## Ir1 Lu1 O6 Sr2 (P21/c)
r2SCAN results
NN Ir–O separation: 1.96 Å
NN Lu–O separation: 2.16 Å
NN Sr–O separation: 2.55 Å

## Mg3RhAl3Ge2 (P-62m)
r2SCAN results
imaginary part of the dielectric constant due to interband transitions at 0.5 eV: 7.9
imaginary part of the dielectric constant due to interband transitions at 0.75 eV: 13
imaginary part of the dielectric constant due to interband transitions at 1 eV: 18
imaginary part of the dielectric constant due to interband transitions at 1.25 eV: 19
imaginary part of the dielectric constant due to interband transitions at 1.5 eV: 19
imaginary part of the dielectric constant due to interband transitions at 2 eV: 23

## Al1 In1 S3 (P61)
HSE06 results
calculated minimum direct band gap: 3.56 eV
calculated SOC-corrected band gap: 3.47 eV
D_calc: 3.29 g/cc
signed distance to the hull of all other phases (positive above): -16 meV per atom

## Ga1 Ru1 Sr2 (R3m)
PBEsol results
DOS near EF (about ±0.2 eV): 0.832 states/eV per atom
average Fermi velocity: 3.504 10⁵ m/s

## Be4 Cd1 Te5(100) slab (I-4m2)
r²SCAN+rVV10 results
surface formation energy: 0.5 J/m^2

## RbLiTeCl6 (P312)
r²SCAN+rVV10 shifted to the HSE06 gap results
static refractive index n(0): 1.92
clamped-ion dielectric permittivity ε(∞): 3.69
refractive index at a wavelength of 589 nm: 2.02
long-wavelength refractive-index anisotropy: 0.021
birefringence value (Δn) at λ = 589 nm: 0.029
Abbe number: 12

## In3 Mg1 Sr3 (C2/m)
r2SCAN results
density of states at the Fermi level: 0.77 per eV per atom

## Fr4 O5 Rh1 (I4)
r2SCAN results
magnitude of the Rh spin magnetic moment with spin-orbit coupling: 1.10 μB
magnitude of the O spin magnetic moment with spin-orbit coupling: 0.26 μB

## CdSr2MoO5 (Immm)
r2SCAN results
cell volume per atom: 16 Å^3/atom

## Ga1 N6 P3 (P21)
r²SCAN+rVV10 results
net magnetic moment μ: 0.0 μB per atom

## Be3 F9 Rb1 Zn1 (P-6c2), negative charge carriers (e⁻)
HSE06 + SOC results
S (600 K, doping 1e+18 cm⁻³): -518 μV K⁻¹
S (600 K, doping 1e+19 cm⁻³): -322 μV K⁻¹
S (600 K, doping 1e+20 cm⁻³): -144 μV K⁻¹

## Co3 Mg1 O6 (C2)
HSE06 results
calculated minimum direct band gap: 2.66 eV